With r²SCAN, we obtain for CsSrBr3 (Pnma) a total magnetic moment per atom of 0.0 μ_B/atom.
Calculations on AgHgBr3 (Cm) with r²SCAN+rVV10 yield a total magnetic moment per atom of 0.0 μ_B/atom.
Calculations on MnFe (Imma, no. 74) with r²SCAN yield a total magnetic moment per atom of 0.0 μ_B/atom.
Calculations on YbAgGe (P-62m, no. 189) with RPBE yield a total magnetic moment per atom of 0.0 μ_B/atom.
Calculations on HfTa4Fe (C2/m, no. 12) with GGA-PBEsol yield a total magnetic moment per atom of 0.0 μ_B/atom.
With r²SCAN, we obtain for LiTi2N3 (C2/c, no. 15) a total magnetic moment per atom of 0.0 μ_B/atom.
Calculations on Ti3HgCd (I4mm, no. 107) with GGA-PBEsol yield a total magnetic moment per atom of 0.0 μ_B/atom.
With r²SCAN, we obtain for TiNiPd2 (P63/mmc, no. 194) a total magnetic moment per atom of 0.0 μ_B/atom.